First-principles data

crystal & space group & case & functional & remark & result \\
\hline
Nb5Te4(110)/TiC(100) interface & - & - & r²SCAN+rVV10 & - & work per unit area to separate the interface into two free surfaces 0.841 J/m2; minimum interfacial distance 2.21 Å; contact potential difference (CPD) -0.522 eV \\
NaCdVO4 & Cmcm & - & DFT-r2SCAN & - & mean Na Bader volume 8.6 Å^3; mean Cd Bader volume 14.5 Å^3; mean V Bader volume 7.6 Å^3; mean O Bader volume 15.7 Å^3 \\
Mg4Pd15Zn & P4/mmm & - & DFT-r2SCAN & - & shortest Pd–Pd bond length 2.72 Å; distance between the nearest palladium and zinc atoms 2.72 Å; distance between the nearest magnesium and palladium atoms 2.77 Å \\
Hf6NiSb2 & P-62m & - & DFT-r2SCAN & metallic, and in good metals electrons carry most of the heat & Wiedemann–Franz electronic thermal conductivity at room temperature 16 W/(m·K); K/G 1.71; longitudinal wave speed c_L 4.38 km/s; transverse elastic wave velocity v_t 2.51 km/s; v_m 2.79 km/s; θ_Debye 303 K; minimum lattice thermal conductivity 0.70 W/(m·K) \\
SmCuS2 & P21/c & - & DFT-HSE06 & 4f levels left out & calculated E_g 2.10 eV \\
Y4Ir3Ag & P4/mmm & - & DFT-r2SCAN & - & mean Bader effective charge Q_B of Y 1.68 e; mean Bader effective charge Q_B of Ir -1.90 e; mean Bader effective charge Q_B of Ag -1.01 e \\
Na3Y(BO3)2 & P21/c & - & DFT-r2SCAN & - & electron density-of-states effective mass 0.56 m_0; CB effective density of states at room temperature 1.1e+19 cm^-3; energy separation to the next conduction band 0.97 eV; m_h* 24 m_0; density-of-states mass m_d* for holes 13 m_0; N_V (300 K) 1.2e+21 cm^-3 \\
PrRuGe & P4/nmm & (1 0 0) surface, d_slab = 4.2 Å & BEEF-vdW & - & vacuum work function 3.72 eV \\
LiK2Rb2F5 & C2/m & - & PET-MAD-S 1.6+D3(BJ) (machine-learned potential) & - & min. optical phonon freq. at Γ (imag. as negative) -208.2 cm⁻¹ \\
Ba5Sn2As6 & Pbam & - & r²SCAN+rVV10 & - & V/N 32.5 A^3/atom \\
Sr3RhSn3 & C2/m & - & DFT-r2SCAN & metallic, and in good metals electrons carry most of the heat & K/G 2.00; longitudinal wave speed c_L 3.63 km/s; transverse elastic wave velocity v_t 1.99 km/s; v_m 2.21 km/s; θ_Debye 211 K; minimum lattice thermal conductivity 0.43 W/(m·K) \\
lanthanum tantalate & I41/a & - & DFT-r2SCAN & - & E_hull 13 meV atom⁻¹; cohesive energy per atom 7.38 eV per atom; ρ_calc 7.51 g/cm^3; formation energy with SOC -3.506 eV per atom \\
WO2F & I4/mcm & - & PBE0 & - & calculated E_g (direct) 2.03 eV; ρ_calc 6.68 g/cm^3; decomposition energy (negative if stable) 102 meV atom⁻¹ \\
LiCoP3O9 & P212121 & - & r²SCAN+U & - & magnetization 0.23 T \\
amorphous Y0.8Sr0.2O1.2N0.13 on SiGe3 & - & - & r²SCAN with hybrid band edges & a learned potential made the glass; this method failed its lab check & band offset CBM(Y0.8Sr0.2O1.2N0.13) − CBM(SiGe3) 1.843 eV; band offset VBM(SiGe3) − VBM(Y0.8Sr0.2O1.2N0.13) 1.515 eV \\
a-Hf0.72Sr0.28O1.294N0.284 & - & - & r²SCAN+rVV10 & a learned potential made the glass & harmonic c_V at 500 K 0.327 J/(g K); harmonic c_V at 600 K 0.337 J/(g K) \\